compound & symmetry & system & functional & result \\
\hline
vistepite (Mn$_4$SnH$_2$Si$_4$B$_2$O$_{18}$) & - & - & HSE06 & magnitude of the largest Mn magnetic moment within atomic spheres 4.25 μ_B \\
ZnAl$_2$GeN$_4$ & I$\bar{4}$2m, tetragonal & - & r2SCAN & electronic contribution to the dielectric constant 4.86; lowest optical phonon frequency ω$_{opt}$(Γ) 194 1/cm; maximum phonon frequency ω$_{max}$ at Γ (with NAC) 858 1/cm; mean polar phonon frequency 548 1/cm \\
CaGe(PO$_4$)$_2$ & C2/m, monoclinic & - & r2SCAN shifted to the HSE06 gap & photon energy at which the direct absorption coefficient reaches 1 μm⁻¹ 6.80 eV; calculated energy difference ΔE (absorption onset minus band gap) 0.53 eV; photon energy at which the direct absorption coefficient reaches 10 μm⁻¹ 7.54 eV; direct absorption coefficient at 589 nm 0.00 per μm; ideal PCE at 0.5 μm absorber thickness (direct transitions only) 0.0 % \\
3C-BaOsO$_3$ & - & - & r2SCAN & site-averaged Os spin moment (incl. induced contributions) 1.76 μ_B \\
antifluorite Na$_2$Se & - & calcium incorporated on the sodium sublattice, in the growth that favours it most & r2SCAN+rVV10 with HSE06 band edges & defect formation energy ΔH$_D$,q (q = +1, E$_F$ = E$_V$) -2.06 eV; defect formation energy ΔH$_D$,q (q = 0, E$_F$ = E$_V$) 0.90 eV \\
BaSrGa$_4$O$_8$ & Imm2, orthorhombic & - & r2SCAN & electron effective mass for density of states calculations 0.37 m0; N$_c$ at room temperature 5.7e+18 cm^-3; spacing of the two lowest CBs 3.00 eV; hole effective mass m$_p$* 5.9 m0; hole density-of-states effective mass 8.1 m0; VB effective density of states at room temperature 5.8e+20 cm^-3 \\
CaGdAl$_3$O$_7$ & P2$_1$, monoclinic & - & r2SCAN & electron m* (∥ a) 18 m0; electron mass parallel to the b-axis 28 m0 \\
α-Zr$_2$N$_2$S & - & at 600 K & r2SCAN & Λ$_{median}$ of heat-carrying phonons 12 nm; median group velocity of heat-carrying phonons 3.3 km/s; median lifetime of heat-carrying phonons 4.0 ps \\
Hg$_3$In$_3$As$_2$PSe$_3$ & Cm, monoclinic & +1.5% biaxial strain in the (010) plane & AM05 & calculated bandgap energy 0.00 eV \\
K$_2$Sc$_6$Se$_6$S$_3$ & P$\bar{3}$1m, trigonal & - & r2SCAN & bulk modulus B 46 GPa \\
Pd8SnTe2 & Cm & - & r2SCAN & volume per atom 17.3 Å³/atom \\
Mn$_2$FeZnN & P4/mmm, tetragonal & - & r2SCAN & total magnetic moment per atom 0.00 μ_B/atom \\